Simulation summary

* CaFeSn3 (space group I4mm): PBEsol unit cell volume (Z = 2) 235.1 Å³, volume per atom 23.51 Å³
* LiScIrP (space group F-43m): r2SCAN unit cell volume (16 atoms) 224.1 Å³
* Ge2Si3 (space group R-3m): BEEF-vdW unit cell volume (hexagonal axes) 651.0 Å³, number of formula units Z 6, volume per atom 21.70 Å³
* hexagonal close-packed Sn: PBEsol unit cell volume (2 atoms) 52.51 Å³
* Ta2NbWGe2Si6 (space group I4mm): HSEsol unit cell volume 344.2 Å³, number of atoms in the cell 24
* Ba2S3 (space group I41md): r²SCAN+U+rVV10 unit cell volume 569.4 Å³, number of atoms in the cell 20
* Ag16BiTa15O48 (space group R-3): r²SCANh unit cell volume (hexagonal axes, 240 atoms) 2906 Å³
* NaCaP (space group F-43m): r2SCAN unit cell volume (12 atoms) 307.6 Å³, volume per atom 25.63 Å³
* TeOH2 (space group Pca21): vdW-DF2 unit cell volume (16 atoms) 245.2 Å³
* InGaSe2I2 (space group Cm): rVV10 unit cell volume 402.1 Å³, number of atoms in the cell 12
* In2AlP3 (space group I-4m2): PET-OMAD-S (machine-learned potential) unit cell volume 283.4 Å³, number of atoms in the cell 12, volume per atom 23.61 Å³
* ScCuSi (space group P63/mmc): SevenNet-0 (machine-learned potential) unit cell volume (6 atoms) 95.76 Å³, volume per atom 15.96 Å³
* PbB2ZrO6 (space group R-3): PBEsol unit cell volume (hexagonal axes) 368.7 Å³, number of formula units Z 3
* SnS (space group Pnma): PBEsol unit cell volume (8 atoms) 187.3 Å³
* AuS2TaO7 (space group Cmcm): MACE-MPA-0+D3(BJ) (machine-learned potential) unit cell volume 640.5 Å³, number of atoms in the cell 44
* Na2SnTeO6 (space group R-3): PBEsol unit cell volume (hexagonal axes, 30 atoms) 351.7 Å³
* Ti6Co5Fe (space group Immm): PBEsol unit cell volume (Z = 2) 304.3 Å³
* Sr2ScTaO6 (space group I4/m): MACE-MPA-0 (machine-learned potential) unit cell volume (Z = 2) 270.0 Å³
* ilmenite-type MnVO3 (space group P-1): r²SCAN+U unit cell volume (10 atoms) 106.2 Å³
* Ba2FeTiO6 (space group I4/mmm): PBE unit cell volume (20 atoms) 261.2 Å³
* TlPtSe (space group C2/m): r²SCAN+rVV10 unit cell volume 295.7 Å³, number of atoms in the cell 12
* Al5N2As3 (space group Imm2): PET-MAD-S 1.6 (machine-learned potential) unit cell volume (20 atoms) 336.8 Å³
* SnZrO3 (space group P4mm): SevenNet-l3i5 (machine-learned potential) unit cell volume 75.34 Å³, number of atoms in the cell 5
* ZrNi3Ge2Si2 (space group Pm): PBEsol unit cell volume (8 atoms) 111.1 Å³
* VO2Cl (space group Ima2): r²SCAN+rVV10 unit cell volume (Z = 4) 249.1 Å³
* Y3Pd2Sn7 (space group R-3m): MACE-MPA-0 (machine-learned potential) unit cell volume (hexagonal axes, 36 atoms) 904.2 Å³
* Ca2Si3 (space group Immm): HSE06 unit cell volume 209.1 Å³, number of formula units Z 2
* Al2VO4 (space group I-42d): HSE06 unit cell volume 1067 Å³, number of formula units Z 16, volume per atom 9.530 Å³
* half-Heusler LuNiSb (space group F-43m): PET-OMat-S (machine-learned potential) unit cell volume (12 atoms) 244.8 Å³
* YSmCuO4 (space group I4mm): PBE unit cell volume (Z = 2) 180.6 Å³, volume per atom 12.90 Å³
* HfO(C2O4) (space group R-3m): r²SCAN+rVV10 unit cell volume (hexagonal axes) 2323 Å³, number of formula units Z 18
* VAl2 (space group I41/amd): r2SCAN unit cell volume (Z = 8) 344.9 Å³